## Bi2Y6As3Te in C2/m
r²SCAN+rVV10 results
reflectivity at 450 nm: 37 %
reflectivity at 550 nm: 34 %
reflectivity at 633 nm: 35 %
reflectivity at 650 nm: 35 %

## Au5Si2Bi2 in P-1
r2SCAN meta-GGA results
reflectivity at 450 nm: 59 %
reflectivity at 550 nm: 63 %
reflectivity at 633 nm: 65 %
reflectivity at 650 nm: 66 %

## AlNi2Nd2 in Immm
r2SCAN meta-GGA results
reflectivity at 450 nm: 54 %
reflectivity at 550 nm: 60 %
reflectivity at 633 nm: 58 %
reflectivity at 650 nm: 58 %

## AuPt4Ca2Si3 in P-4m2
r2SCAN meta-GGA results
reflectivity at 450 nm: 45 %
reflectivity at 550 nm: 58 %
reflectivity at 633 nm: 62 %
reflectivity at 650 nm: 62 %

## Ta3Pt in Pm-3n
r2SCAN meta-GGA results
reflectivity at 450 nm: 67 %
reflectivity at 550 nm: 62 %
reflectivity at 633 nm: 62 %
reflectivity at 650 nm: 62 %

## Rh4Zn3Ge in I4/mmm
r2SCAN meta-GGA results
reflectivity at 450 nm: 51 %
reflectivity at 550 nm: 52 %
reflectivity at 633 nm: 48 %
reflectivity at 650 nm: 48 %

## WNi2RhPt in P21/m
r2SCAN meta-GGA results
reflectivity at 450 nm: 63 %
reflectivity at 550 nm: 62 %
reflectivity at 633 nm: 62 %
reflectivity at 650 nm: 62 %

## RuOF in P41212
r2SCAN meta-GGA results
reflectivity at 450 nm: 34 %
reflectivity at 550 nm: 32 %
reflectivity at 633 nm: 29 %
reflectivity at 650 nm: 31 %

## Al5CoMn in P4/mmm
r2SCAN meta-GGA results
reflectivity at 450 nm: 50 %
reflectivity at 550 nm: 50 %
reflectivity at 633 nm: 55 %
reflectivity at 650 nm: 56 %

## Zr2CuAl2 in C2/m
r2SCAN meta-GGA results
reflectivity at 450 nm: 43 %
reflectivity at 550 nm: 46 %
reflectivity at 633 nm: 52 %
reflectivity at 650 nm: 54 %

## Rh6Mg5Sb in Immm
r2SCAN meta-GGA results
reflectivity at 450 nm: 52 %
reflectivity at 550 nm: 55 %
reflectivity at 633 nm: 57 %
reflectivity at 650 nm: 57 %

## HfGa2Al8 in Immm
r2SCAN meta-GGA results
reflectivity at 450 nm: 68 %
reflectivity at 550 nm: 69 %
reflectivity at 633 nm: 68 %
reflectivity at 650 nm: 69 %

## Th5PSe4 in I4/mmm
r²SCAN+rVV10 results
reflectivity at 450 nm: 18 %
reflectivity at 550 nm: 57 %
reflectivity at 633 nm: 71 %
reflectivity at 650 nm: 73 %

## Y4ZnSeS2 in P2/m
r2SCAN meta-GGA results
reflectivity at 450 nm: 36 %
reflectivity at 550 nm: 43 %
reflectivity at 633 nm: 49 %
reflectivity at 650 nm: 50 %

## GaZnAuMg in R3m
r2SCAN meta-GGA results
reflectivity at 450 nm: 57 %
reflectivity at 550 nm: 61 %
reflectivity at 633 nm: 64 %
reflectivity at 650 nm: 65 %

## ScLaSb2 in R-3m
r²SCAN+rVV10 results
reflectivity at 450 nm: 42 %
reflectivity at 550 nm: 41 %
reflectivity at 633 nm: 41 %
reflectivity at 650 nm: 41 %

## AlMn4GeC2 in P-6m2
r2SCAN meta-GGA results
reflectivity at 450 nm: 48 %
reflectivity at 550 nm: 54 %
reflectivity at 633 nm: 59 %
reflectivity at 650 nm: 58 %

## Ga2Zn7Cu2 in C2/m
r2SCAN meta-GGA results
reflectivity at 450 nm: 80 %
reflectivity at 550 nm: 79 %
reflectivity at 633 nm: 77 %
reflectivity at 650 nm: 76 %

## ZrTiAs2 in P63mc
r2SCAN meta-GGA results
reflectivity at 450 nm: 41 %
reflectivity at 550 nm: 46 %
reflectivity at 633 nm: 50 %
reflectivity at 650 nm: 52 %

## NiY2N2 in I4/mmm
r2SCAN meta-GGA results
reflectivity at 450 nm: 26 %
reflectivity at 550 nm: 25 %
reflectivity at 633 nm: 28 %
reflectivity at 650 nm: 31 %

## Al2Au3Pd2 in C2/m
r2SCAN meta-GGA results
reflectivity at 450 nm: 46 %
reflectivity at 550 nm: 58 %
reflectivity at 633 nm: 72 %
reflectivity at 650 nm: 73 %

## beta-Ag2Te in P21/c
r2SCAN meta-GGA results
reflectivity at 450 nm: 45 %
reflectivity at 550 nm: 42 %
reflectivity at 633 nm: 42 %
reflectivity at 650 nm: 43 %

## Y3MgN in Pmmm
r2SCAN meta-GGA results
reflectivity at 450 nm: 46 %
reflectivity at 550 nm: 55 %
reflectivity at 633 nm: 53 %
reflectivity at 650 nm: 52 %

## MgCa2 in P4/mmm
r2SCAN meta-GGA results
reflectivity at 450 nm: 54 %
reflectivity at 550 nm: 54 %
reflectivity at 633 nm: 71 %
reflectivity at 650 nm: 73 %